K2MoO3S(20-1) slab (C2/m, No. 12), terminated by K over KOS / r2SCAN meta-GGA / calculated band gap at the surface: 3.25 eV
orthorhombic BaGe2(101) slab, terminated by 2 Ge over Ba / r2SCAN meta-GGA / calculated band gap at the surface: 0.53 eV
ceria (CeO2) (Fm-3m, No. 225), (111) slab, terminated by O over Ce / r2SCAN meta-GGA / calculated band gap at the surface: 2.20 eV
spinel Si3N4(111) slab, terminated by half a layer of Si over Si and 4 N / r2SCAN meta-GGA / calculated band gap at the surface: 0.00 eV
BaLaCuSe3(001) slab (Pnma, No. 62), terminated by Ba over Se / r2SCAN+rVV10 / calculated band gap at the surface: 1.20 eV
Ag2S2O7 (P-1), (010) surface, ending in O over O / r2SCAN meta-GGA / calculated band gap at the surface: 2.65 eV
MgTiIrAl(110) slab (F-43m, No. 216), terminated by MgTiIrAl over MgTiIrAl / r2SCAN meta-GGA / calculated band gap at the surface: 0.00 eV
SrS2(100) slab (I4/mcm, No. 140), terminated by half a layer of Sr over S / r2SCAN meta-GGA / calculated band gap at the surface: 1.67 eV
LaYTe3(021) slab (Cmcm, No. 63), terminated by half a layer of Y over Te / r2SCAN+rVV10 / calculated band gap at the surface: 0.31 eV
Y2AgAuS4(11-20) slab (P-6m2, No. 187), terminated by Y2AgAuS4 over Y2AgAuS4 / r2SCAN+rVV10 / calculated band gap at the surface: 1.93 eV
monoclinic Cu2GeS3 (Cc), (010) surface, ending in half a plane of Cu2S2 over CuGeS2 / r2SCAN meta-GGA / calculated band gap at the surface: 0.43 eV
Cs6GaSb3(001) slab (P21/m, No. 11), terminated by Cs over Cs and Sb / r2SCAN+rVV10 / calculated band gap at the surface: 0.51 eV
baddeleyite-type NbON(100) slab (P21/c, No. 14), terminated by O over Nb / r2SCAN meta-GGA / calculated band gap at the surface: 1.83 eV
La3MnGaS7(10-10) slab (P63, No. 173), terminated by half a layer of Mn over S / r2SCAN meta-GGA / calculated band gap at the surface: 1.96 eV
C15H10AgN5O4 (P21), (001) surface, ending in H (out of CH) over H, C, C (out of CH) and H / r2SCAN+rVV10 / calculated band gap at the surface: 2.60 eV
monoclinic GdNbO4(010) slab, terminated by 2 O over Gd / r2SCAN meta-GGA / calculated band gap at the surface: 4.14 eV